Simulation summary

Ag₂Cu₆Rh (Imm2) / r2SCAN / cell volume: 234.7 Å³ / number of atoms in the cell: 18 / volume per atom: 13.04 Å³
elpasolite BiNaRb₂F₆ / PBE / unit cell volume: 774.4 Å³ / number of atoms in the cell: 40
Sn₃Hf₂Se₁₀ (C2/m) / rVV10 / unit-cell volume: 802.0 Å³ / number of atoms in the cell: 30
NbZr₄C₅ (I4/m) / SevenNet-l3i5 (machine-learned potential) / unit cell volume: 255.7 Å³ / number of formula units Z: 2